Computed values

Ti (Im-3m) was studied in revPBE, where its unit cell volume (2 atoms) equals 35.23 Å³.
wolframite-type NiMoO4 was studied in DFT-PBEsol, where its unit cell volume (12 atoms) equals 122.9 Å³ and its volume per atom equals 10.24 Å³.
LiAlO2 (P63/mmc) was studied in DFT (LDA), where its unit cell volume (Z = 2) equals 76.15 Å³ and its volume per atom equals 9.519 Å³.
Within DFT-r2SCAN, Sr3Ga3N5 (P-1) is found to have a unit cell volume (Z = 2) of 337.0 Å³.
Within SevenNet-l3i5 (machine-learned potential), ScAuGe (P63mc) is found to have a unit cell volume (6 atoms) of 114.6 Å³.
Within r2SCAN+D4, Se (Pm-3m) is found to have a unit cell volume of 21.98 Å³ and a number of atoms in the cell of 1.
Within r2SCAN+rVV10, ZnBr2 (P63mc) is found to have a unit cell volume (6 atoms) of 149.5 Å³.
CoCuInSb (Pmn21) was studied in DFT-PBE, where its unit cell volume equals 145.0 Å³, its number of atoms in the cell equals 8 and its volume per atom equals 18.12 Å³.
Na3LiZn2S4 (Imm2) was studied in DFT (LDA), where its unit cell volume equals 370.7 Å³, its number of formula units Z equals 2 and its volume per atom equals 18.54 Å³.
Ba2Sn3O8 (C2/m) was studied in PBEsol+D3, where its unit cell volume equals 420.5 Å³ and its number of formula units Z equals 2.
Ca2HfSnO6 (C2/m) was studied in r2SCAN+rVV10, where its unit cell volume equals 251.9 Å³ and its number of formula units Z equals 2.
Within DFT-r2SCAN, PbB4O7 (Pmn21) is found to have a unit cell volume of 205.7 Å³ and a number of atoms in the cell of 24.
Within PBE+U, EuCuC4 (I4/mmm) is found to have a unit cell volume (Z = 8) of 662.9 Å³.
Within DFT-PBEsol, Rb2Se5 (C2/m) is found to have a unit cell volume of 417.5 Å³ and a number of formula units Z of 2.
MgVGe (I4/mmm) was studied in DFT-r2SCAN, where its unit cell volume equals 202.8 Å³ and its number of atoms in the cell equals 12.
galena (PbS) (Fm-3m) was studied in PET-OMat-S (machine-learned potential), where its unit cell volume (Z = 4) equals 216.4 Å³ and its volume per atom equals 27.05 Å³.
YTa2 (Fd-3m) was studied in DFT-PBE, where its unit cell volume equals 535.9 Å³ and its number of atoms in the cell equals 24.
Within PET-OMat-S (machine-learned potential), Ta3Nb4Rh6 (R-3m) is found to have a unit cell volume (hexagonal axes, Z = 3) of 639.5 Å³ and a volume per atom of 16.40 Å³.
Within DFT-r2SCAN, WAs2 (P-6m2) is found to have a unit cell volume of 57.52 Å³ and a number of formula units Z of 1.
Within DFT-PBEsol, Co2GeSi (P21) is found to have a unit cell volume (8 atoms) of 89.85 Å³.
Within PET-MAD-S 1.6 (machine-learned potential), YPdLi4 (F-43m) is found to have a unit cell volume of 408.1 Å³ and a number of formula units Z of 4.
Within SevenNet-0 (machine-learned potential), SnSi3C2Ge2 (Pm) is found to have a unit cell volume (8 atoms) of 132.6 Å³.
Within DFT-r2SCAN, Ca2PCl (R-3m) is found to have a unit cell volume (hexagonal axes) of 305.4 Å³ and a number of atoms in the cell of 12.
Pt6SnSb (Fm-3m) was studied in TPSS, where its unit cell volume equals 528.2 Å³ and its number of atoms in the cell equals 32.